DFT results

Compound & Space group & Case & Theory & ΔH$_{f}$ (E$_{F}$ = E$_{VBM}$ + E$_{g}$/2) [eV] \\
\hline
indium aluminum arsenide InAl$_{3}$As$_{4}$ & #215 & substitutional O on the As site ($\mathrm{O_{As}}$), defect formation energy minimized over growth conditions & r2SCAN with HSE06 band edges & 2.93 \\